First-principles data

Task: estimate the r²SCAN result for Ti3B2 [P4/mbm].
Answer: mean onsite force constant of the titanium atoms 178 N/m and mean onsite force constant of the boron atoms 166 N/m

Q: What does r²SCAN+rVV10 give for GePdS3 [No. 12]?
A: The mean onsite force constant of the palladium atoms is 200 N/m, the mean onsite force constant of the germanium atoms is 253 N/m and the mean onsite force constant of the sulfur atoms is 166 N/m.

Q: What does r²SCAN+rVV10 give for AlScSe3 [No. 62]?
A: The mean onsite force constant of the scandium atoms is 128 N/m, the mean onsite force constant of the aluminum atoms is 174 N/m and the mean onsite force constant of the selenium atoms is 124 N/m.

Q: What does r²SCAN give for reidite-type HfO4Si?
A: The mean onsite force constant of the hafnium atoms is 370 N/m, the mean onsite force constant of the silicon atoms is 634 N/m and the mean onsite force constant of the oxygen atoms is 316 N/m.